Computed values

When Si vacancy in ZrSiO4 in I41/amd (in the growth that favours it most) is calculated with r2SCAN with HSE06 band edges, the energy of formation for net charge +2 with the electron chemical potential at the VBM is 3.52 eV, the energy of formation for net charge +1 with the electron chemical potential at the VBM is 4.66 eV, the energy of formation for net charge 0 with the electron chemical potential at the VBM is 6.50 eV, the energy of formation for net charge -1 with the electron chemical potential at the VBM is 8.95 eV and the energy of formation for net charge -4 with the electron chemical potential at the VBM is 17.55 eV.